Ta2AuB in Cmcm | r2SCAN | volume of the unit cell (16 atoms) 229.6 Å³